Calculated properties

With r²SCAN, we obtain for Mn4Co4SiGe3 (space group Pm) a unit cell volume of 153.0 Å³, a number of formula units Z of 1 and a volume per atom of 12.75 Å³.
With LDA, we obtain for RbAuZn2 (space group R-3m) a unit cell volume (hexagonal axes, Z = 3) of 303.5 Å³ and a volume per atom of 25.29 Å³.
With r2SCAN+SOC, we obtain for AsCuNb6P (space group No. 174) a volume of the unit cell (Z = 1) of 148.4 Å³.
With PET-MAD-S 1.6 (machine-learned potential), we obtain for intermetallic ScTi5 (space group No. 189) a volume of the unit cell of 111.3 Å³ and a number of formula units Z of 1.
Calculations on the potassium sodium chloride K2NaCl3 (space group No. 139) with PET-OMat-S (machine-learned potential) yield a unit cell volume (12 atoms) of 356.2 Å³.
With r²SCAN, we obtain for α-O4Sr2V a volume of the conventional unit cell of 183.8 Å³, a number of atoms in the cell of 14 and a volume per atom of 13.13 Å³.
With AM05, we obtain for the mercury zinc telluride HgZn2Te3 (space group No. 44) a unit cell volume (Z = 2) of 376.8 Å³ and a volume per atom of 31.40 Å³.
Calculations on the mercury gallium oxide HgGaO2 (space group No. 12) with r²SCAN yield a unit cell volume of 217.0 Å³, a number of formula units Z of 4 and a volume per atom of 13.56 Å³.
With PBEsol, we obtain for Mg4SSe3 (space group No. 221) a unit-cell volume of 156.3 Å³, a number of formula units Z of 1 and a volume per atom of 19.54 Å³.
With r2SCAN+D3(BJ)-ATM, we obtain for the hafnium zirconium gallium oxide Hf5ZrGa2O2 (space group No. 38) a conventional cell volume of 324.3 Å³ and a number of atoms in the cell of 20.
Calculations on MgTaNi2 (space group P4/mmm) with PBEsol yield a unit cell volume (Z = 1) of 58.52 Å³.
With PBEsol, we obtain for MnZnS2 (space group P3m1) (remark: not the ground state) a unit cell volume of 80.96 Å³ and a number of formula units Z of 1.
With r²SCAN, we obtain for BaO7Si2Zn2 (space group No. 63) a cell volume (Z = 4) of 673.0 Å³.
Calculations on the scandium zinc oxide Sc2ZnO4 (space group No. 160) with SevenNet-l3i5 (machine-learned potential) yield a unit cell volume (hexagonal axes) of 264.7 Å³ and a number of formula units Z of 3.
With MACE-MPA-0 (machine-learned potential), we obtain for the hafnium tantalum nitride HfTaN2 (space group No. 123) a cell volume V of 45.09 Å³ and a number of formula units Z of 1.
With LDA, we obtain for the scandium indium aluminum nitride Sc3InAlN5 (space group No. 160) a volume of the unit cell (hexagonal axes) of 319.2 Å³ and a number of formula units Z of 3.